Simulation summary

1. GaNb₂Ni₃ [Fmmm, No. 69]: r2SCAN meta-GGA electrons per atom (filled shells, Nb 4d) 4.4, band centre from the Fermi level (filled shells, Nb 4d) -2.60 eV, electrons per atom (filled shells, Ni 3d) 8.8, band centre from the Fermi level (filled shells, Ni 3d) -2.00 eV, electrons per atom (filled shells, Ga 4s) 1.1, band centre from the Fermi level (filled shells, Ga 4s) -7.65 eV
2. cubic LaPb₃ (111)/hexagonal K₃Sb (101̄0) interface, coincidence cell 2: r2SCAN+rVV10 with HSE06 band edges (remark: this method failed a lab check: a barrier's change between two metals on one substrate) electron barrier 0.171 eV, hole barrier 0.697 eV
3. CuS₄Ti₂ [C2/m, No. 12]: r2SCAN meta-GGA net moment 0.00 μB per atom
4. Cu2HgSiTe2S2 [C2]: r2SCAN meta-GGA (remark: signs depend on the cell's orientation) piezoelectric strain coefficient (d34) -2.9 pC/N, piezoelectric strain coefficient (d36) -8.4 pC/N
5. strontium aluminum niobate (Sr₂AlNbO₆) [Fm3̄m, No. 225], +2.4% uniaxial strain along [111]: HSE06 hybrid DFT (remark: doubtful: the result may have an error that comes from the set-up or the analysis) mean electron mass 0.88 electron masses
6. AuCuSn₃ [P1̄, No. 2]: r2SCAN meta-GGA colour CIELAB (L*) 91, colour CIELAB (a*) 1, colour CIELAB (b*) 1, colour CIELAB (C*) 2
7. Ga₂SrTe₄(011) slab [Cccm, No. 66], outermost layer 2 Te, subsurface SrGa₂, from the bulk band edges: r2SCAN+rVV10 surface electron affinity 4.91 eV
8. Cu₃La₈O₁₆ [P1̄, No. 2]: r2SCAN meta-GGA volume 13.7 Å³ per atom
9. BiRbSSe [R3m, No. 160]: r2SCAN+rVV10 shifted to the HSE06 gap refractive index at 589 nm (across c) 3.37, refractive index at 589 nm (along c) 2.96
10. SrP2O6 [P21/c]: r2SCAN shifted to the HSE06 gap onset of direct absorption at 1 per μm 8.23 eV, calculated onset above band gap 0.75 eV, onset of direct absorption at 10 per μm 9.20 eV, direct absorption at 589 nm 0.00 per μm, efficiency of an ideal solar cell 0.5 μm thick by direct absorption 0.0 %
11. strontium metavanadate (SrV₂O₆) [C2/m, No. 12]: r2SCAN meta-GGA electrons per atom (filled shells, V 3d) 2.9, band centre from the valence band top (filled shells, V 3d) -2.83 eV, electrons per atom (filled shells, O 2p) 4.8, band centre from the valence band top (filled shells, O 2p) -1.81 eV
12. Ag₂Au₈Ni [C2/m, No. 12]: r2SCAN meta-GGA volume 16.9 Å³ per atom